[r2SCAN] La2IrAu3Ga4 (space group P-4m2): perceptual lightness L* = 79, CIELAB a* = -1, b* = 6, CIELAB chroma = 6
[r2SCAN] SrAg₃Ge (space group I4mm): perceptual lightness L* = 81, CIELAB a* = -5, b* = 0.00, CIELAB chroma = 5
[r2SCAN] ScGa5 (space group Cmmm): perceptual lightness L* = 90, CIELAB a* = 0.00, b* = 1, CIELAB chroma = 1
[r2SCAN] Mn (space group I4/mmm): perceptual lightness L* = 66, CIELAB a* = -4, b* = 6, CIELAB chroma = 7
[r2SCAN+rVV10] CoAuTe₄ (space group C2/m): perceptual lightness L* = 84, CIELAB a* = 0.00, b* = 5, CIELAB chroma = 5
[r2SCAN] SrScIn2 (space group P4/mmm): perceptual lightness L* = 80, CIELAB a* = -1, b* = 5, CIELAB chroma = 5
[r2SCAN] SrPtSi (space group P2₁3): perceptual lightness L* = 75, CIELAB a* = 3, b* = -2, CIELAB chroma = 3
[r2SCAN] Ca₂Pd₄GaSb₃ (space group P-4m2): perceptual lightness L* = 80, CIELAB a* = -3, b* = 29, CIELAB chroma = 29
[r2SCAN] NH₄AgCl₃ (space group P-4m2): perceptual lightness L* = 52, CIELAB a* = 15, b* = 51, CIELAB chroma = 53
[r2SCAN+rVV10] BaSr₂BiN (space group P4/mmm): perceptual lightness L* = 64, CIELAB a* = 0.00, b* = -1, CIELAB chroma = 1
[r2SCAN] CaMg₂Ga₄ (space group C2/c): perceptual lightness L* = 80, CIELAB a* = 1, b* = -1, CIELAB chroma = 2
[r2SCAN] Mg₄MnNb₃N₈ (space group R-3m): perceptual lightness L* = 54, CIELAB a* = 10, b* = -10, CIELAB chroma = 14
[r2SCAN] MoRhIr₂ (space group Amm2): perceptual lightness L* = 84, CIELAB a* = 0.00, b* = -2, CIELAB chroma = 2
[r2SCAN] Cu₃TiTe₂S₂ (space group Cmm2): perceptual lightness L* = 63, CIELAB a* = -9, b* = -2, CIELAB chroma = 9
[r2SCAN] Hf₃Au₂Al₄ (space group C2/m): perceptual lightness L* = 76, CIELAB a* = 1, b* = 3, CIELAB chroma = 3
[r2SCAN] Mn3ZnC (space group Pm-3m): perceptual lightness L* = 75, CIELAB a* = -2, b* = -4, CIELAB chroma = 5
[r2SCAN] CoRhTe₆ (space group R-3): perceptual lightness L* = 83, CIELAB a* = 0.00, b* = 0.00, CIELAB chroma = 0.00
[r2SCAN+rVV10] NdSbTe (space group P4/nmm): perceptual lightness L* = 62, CIELAB a* = 6, b* = -12, CIELAB chroma = 13
[r2SCAN] YScAg₂Sn₂ (space group P3m1): perceptual lightness L* = 78, CIELAB a* = 3, b* = 4, CIELAB chroma = 5
[r2SCAN] La₇In (space group Fm-3m): perceptual lightness L* = 89, CIELAB a* = -3, b* = 4, CIELAB chroma = 5
[r2SCAN] CaAg₄Sn₁₂ (space group Im-3): perceptual lightness L* = 88, CIELAB a* = 1, b* = 3, CIELAB chroma = 3
[r2SCAN] PdPt₃Ga₄ (space group R3): perceptual lightness L* = 78, CIELAB a* = -6, b* = 2, CIELAB chroma = 6
[r2SCAN] V₂Ir₂Pd (space group P4/mbm): perceptual lightness L* = 81, CIELAB a* = 1, b* = -1, CIELAB chroma = 1
[r2SCAN] Sr2MgAg3Zn4 (space group P-4m2): perceptual lightness L* = 91, CIELAB a* = -1, b* = 6, CIELAB chroma = 6